Simulation summary

SnAl3Ir4Rb in P4/nmm
functional: r²SCAN+rVV10
enthalpy of formation: -0.72 eV per atom

Mn2TaB in Cmcm
functional: mBEEF
remark: doubtful: it includes the strain energy of another functional's geometry
enthalpy of formation: -0.28 eV per atom

Pu2PaRb2S6 in C2/m
functional: r²SCAN+rVV10
Vzz at the Rb nucleus: -4.84 ×10²¹ V/m²
ηQ(Rb): 0.10
magnitude of CQ(Rb): 15.6 MHz
Rb NQR frequency ν_NQR (highest line): 7.83 MHz

PtRu2Ta3 in Cmmm
functional: r²SCAN
worst-axis ρ0λ: 19.4 ×10⁻¹⁶ Ω m²